Within r²SCAN, NiCuZn (#15) is found to have a field gradient Vzz (Ni) of -2.05 ×10²¹ V/m², a field gradient's asymmetry (Ni) of 0.42, a quadrupole coupling size (Ni) of 8.02 MHz, a highest NQR line (Ni) of 4.13 MHz, a field gradient Vzz (Cu) of 1.65 ×10²¹ V/m² and a field gradient's asymmetry (Cu) of 0.41.
The Al_{Zn} defect in MgHgZn2Se4 (#121) (in the growth that favours it most) was studied in r2SCAN+rVV10 with HSE06 band edges, where its formation energy with Fermi level in mid gap equals -0.05 eV.
The (11-20) surface of HgBiAs (P3m1) (6.1 Å film) was studied in r2SCAN+SOC (remark: doubtful: it includes the strain energy of another functional's geometry), where its surface energy equals 0.29 J/m².
Within r²SCAN, the (211) surface of Y2Be2SiO7 (P-421m) is found to have a surface energy of 1.67 J/m².